Computed values

crystal  symmetry  system  functional  result
Ba4RhAu  C2/c, No. 15  -  r2SCAN+rVV10  site moments (Rh) 0.03 μB
Cr6CN  P-1, No. 2  -  r²SCAN  largest spin moment within a sphere 2.19 μB
Rh2O3(II)-type alumina  -  interstitial H atom, in the growth that favours it most  r2SCAN with HSE06 band edges  formation energy with Fermi level at valence band top (charge +1) -1.36 eV; formation energy with Fermi level at valence band top (charge 0) 5.03 eV; formation energy with Fermi level at valence band top (charge -1) 9.62 eV
Cu2CdGeTe2Se2  C2, No. 5  -  HSE06 + spin-orbit coupling  undoped conductivity over relaxation time (600 K) 0.0031 ×10¹⁸ per Ω m s; undoped conductivity over relaxation time (900 K) 0.059 ×10¹⁸ per Ω m s
Sc9Al3N2  P-3m1, No. 164  +3% biaxial strain in the (0001) plane, other dimensions held  mBEEF  density of states within about 0.4 eV of the Fermi level 0.817 states/eV per atom
Pd8InGe2  Immm, No. 71  -  phonons alone in r2SCAN, at 300 K  mean free path of electrons at 300 K in r2SCAN, with any correction for spin-orbit coupling 14.0 nm; phonon-limited resistivity at 300 K 11.39 μΩ cm
I41md niobium arsenide (103) on Fm-3m magnesium germanide (111)  -  -  r2SCAN+rVV10  shortest distance across 2.51 Å; interface dipole 1.76 eV
ScBiS3  R3c, No. 161  +1% biaxial strain in the (0001) plane  PET-OMAD-S (machine-learned potential)  energy relative to the unstrained cell 1.347 meV/atom; mean in-plane stress, positive in tension 0.928 GPa
Na5Cr3F14  P21/c, No. 14  -  r2SCAN+U  bulk modulus 47 GPa
Nb8Al  I4/mmm, No. 139  on the lattice of Nb8In  r2SCAN+SOC  computed band gap 0.00 eV
CuAuF5  P-1, No. 2  (01-1)-oriented surface, top layer F, then F and CuAuF  r²SCAN  surface energy 0.30 J/m2
Mg2PdIn2  I41/amd, No. 141  -  r²SCAN  field gradient Vzz (Mg) 1.19 ×10²¹ V/m²; field gradient's asymmetry (Mg) 0.74; quadrupole coupling size (Mg) 5.71 MHz; highest NQR line (Mg) 1.58 MHz; field gradient Vzz (Pd) 2.05 ×10²¹ V/m²; field gradient's asymmetry (Pd) 0.00
Li4GeSe4  Cmcm, No. 63  -  r2SCAN + spin-orbit coupling  r2SCAN gap with the coupling 1.75 eV
Sc2NiAg  P4/mmm, No. 123  -  r²SCAN  resistivity times mean free path along worst axis 8.52 ×10⁻¹⁶ Ω m²
Sr2YBiO6  C2/m, No. 12  -  MACE-MPA-0 (machine-learned potential)  shear modulus (Hill average) 53.76 GPa; Young's modulus (Hill average) 139.4 GPa; Poisson's ratio (Hill average) 0.296; longitudinal speed of sound in a polycrystal 5.513 km/s; transverse speed of sound in a polycrystal 2.967 km/s; elastic Debye temperature 395.8 K
CoAu2Sn6  P21/c, No. 14  -  r²SCAN  states at the Fermi level 0.47 per eV per atom